{"compound": "tetragonal ordered Ba₀.₈₇₅Sr₀.₁₂₅TiO₃", "space_group": "#107", "method": "r²SCAN+U", "magnetic moment per atom [μB/atom]": 0.00}
{"compound": "As2Se3", "space_group": "P-1", "system": "Mg on As's site, site 2i at 0.06 0.13 0.16", "method": "HSE06", "(+1/-1) transition level above the valence band [eV]": 0.60, "(+1/-1) transition level below the conduction band [eV]": 1.30}
{"compound": "orthorhombic TbReB₄", "space_group": "#55", "method": "r2SCAN", "atomic volume [A^3/atom]": 10.4}
{"compound": "rhombohedral ZnSiAs₂", "space_group": "#160", "method": "r2SCAN", "Zn 3d partial density of states at the Fermi level per eV per Zn atom": 0.009, "Si 3p partial density of states at the Fermi level per eV per Si atom": 0.061, "As 4s partial density of states at the Fermi level per eV per As atom": 0.014, "As 4p partial density of states at the Fermi level per eV per As atom": 0.11}
{"compound": "orthorhombic Ag₂ZnSeBr₂", "space_group": "#36", "method": "r²SCAN+rVV10", "4p orbital population per Br atom (occupied states)": 5.6, "DOS-weighted average of E − E_VBM over occupied Br 4p states [eV]": -3.25}
{"compound": "orthorhombic LiBaTl₄", "space_group": "#63", "method": "r2SCAN", "5p orbital population per Ba atom (occupied states)": 5.9, "occupied Ba 5p band centre relative to EF [eV]": -14.07, "6s orbital population per Tl atom (occupied states)": 1.5, "occupied Tl 6s band centre relative to EF [eV]": -6.09, "6p orbital population per Tl atom (occupied states)": 2.0, "occupied Tl 6p band centre relative to EF [eV]": -2.11}
{"compound": "tetragonal Li₂PtIn₈", "space_group": "#123", "method": "r2SCAN", "theoretical band gap Eg [eV]": 0.00}
{"compound": "YVS4", "space_group": "P-1", "method": "HSE06+D3", "theoretical Eg (direct) [eV]": 2.486}
{"compound": "rhombohedral SnBiSb₂", "space_group": "#166", "method": "r²SCAN+rVV10", "electric field gradient Vzz at Sb [×10²¹ V/m²]": 0.88, "Sb quadrupolar asymmetry parameter ηQ": 0.00, "abs(CQ) for Sb [MHz]": 11.5, "highest pure quadrupole resonance frequency of antimony [MHz]": 3.45}
{"compound": "LaAg2MnCl8", "space_group": "P-1", "method": "r²SCAN+U+rVV10", "magnetic moment per atom [μB/atom]": 0.33}
{"compound": "tetragonal NiPd₅ (103) surface", "space_group": "#123", "system": "top layer NiPd₅, then NiPd₅", "method": "r2SCAN", "local magnetic moment of the topmost Pd atoms [Bohr magnetons]": 0.34, "local magnetic moment of the topmost Ni atoms [Bohr magnetons]": 1.22}
{"compound": "tetragonal La₂Ni₄AgSb₃", "space_group": "#115", "method": "r2SCAN", "atomic volume [A^3/atom]": 19.7}